DFT results

## InScO3 [No. 8]
PBEsol results
conventional cell volume: 249.9 Å³
number of atoms in the cell: 20

## Zn3CdSe3Te [No. 160]
PET-OMAD-S (machine-learned potential) results
unit-cell volume (hexagonal axes): 603.3 Å³
number of formula units Z: 3

## L11 CuPt [No. 166]
PBE results
volume of the unit cell (hexagonal axes): 84.05 Å³
number of atoms in the cell: 6

## Cd5ZnO6 [P-3m1]
PBE+D4 results
cell volume (12 atoms): 152.9 Å³

## Cd2SSe [No. 156]
PBEsol+U results
volume of the unit cell: 318.4 Å³
number of formula units Z: 3

## Cr3ZrB2 [No. 191]
PBEsol results
cell volume V (6 atoms): 66.89 Å³
volume per atom: 11.15 Å³

## V3TaCN [No. 44]
r2SCAN results
cell volume V (12 atoms): 141.6 Å³

## wolfram [No. 229]
BLYP results
volume of the conventional unit cell (2 atoms): 33.38 Å³

## GaZnPS [No. 160]
r²SCAN+rVV10 results
unit-cell volume (hexagonal axes, 24 atoms): 474.7 Å³

## ZnRu3Hf4 [No. 123]
vdW-DF-cx results
unit cell volume (8 atoms): 134.6 Å³
volume per atom: 16.83 Å³

## ZnCd2STe2 [No. 44]
r2SCAN results
unit cell volume: 353.0 Å³
number of atoms in the cell: 12

## In4PdNi3 [No. 229]
PBEsol results
conventional cell volume: 248.7 Å³
number of formula units Z: 2

## MnLuLi2Se4 [No. 10]
PBEsol results
conventional cell volume: 158.4 Å³
number of atoms in the cell: 8

## NbCd2ScO6 [No. 123]
PBEsol results
unit cell volume (10 atoms): 126.9 Å³

## Sc3Rh2Ga9 [Immm]
r2SCAN results
unit cell volume: 458.1 Å³
number of formula units Z: 2

## Ni2TiB4 [No. 71]
MACE-MPA-0 (machine-learned potential) results
cell volume: 114.8 Å³
number of formula units Z: 2